Calculated properties

Be₃HgTe₄ (space group P4̄3m, No. 215) by SCAN0 -> unit cell volume (Z = 1) 199.4 Å³
Mg4Zn3O7 (space group R-3m) by MACE-MPA-0 (machine-learned potential) -> conventional cell volume (hexagonal axes, 42 atoms) 415.5 Å³, volume per atom 9.893 Å³
InGa3O6 (space group R32) by DFT-PBEsol -> volume of the conventional unit cell (hexagonal axes) 630.1 Å³, number of formula units Z 6
Si2SSe3 (space group C2) by DFT-PBEsol -> conventional cell volume 589.0 Å³, number of formula units Z 4
SnCd₃SeTe₃ (space group Amm2, No. 38) by DFT-HSE06 -> cell volume V 527.3 Å³, number of atoms in the cell 16
Ca3BiSb (space group R-3) by DFT-r2SCAN -> conventional cell volume (hexagonal axes, Z = 6) 1148 Å³, volume per atom 38.28 Å³
YPdAu₄ (space group F4̄3m, No. 216) by DFT-PBEsol -> unit cell volume 445.1 Å³, number of atoms in the cell 24, volume per atom 18.54 Å³
(NS₂F₄)(AsF₆) (space group P2₁, No. 4) by DFT-r2SCAN -> cell volume 449.1 Å³, number of formula units Z 2
CoNiSi₄ (space group P4/mmm, No. 123) by PET-OMAD-S (machine-learned potential) -> cell volume 75.95 Å³, number of formula units Z 1, volume per atom 12.66 Å³
Y4P3Sb (space group Cmmm) by DFT-r2SCAN -> cell volume 393.4 Å³, number of formula units Z 2
LaSbN₂Cl₂ (space group Pmm2, No. 25) by PBE+D4 -> volume of the conventional unit cell (6 atoms) 135.0 Å³
Ra₂MoO₄ (space group Pnma, No. 62) by r2SCAN+U -> unit cell volume 546.8 Å³, number of atoms in the cell 28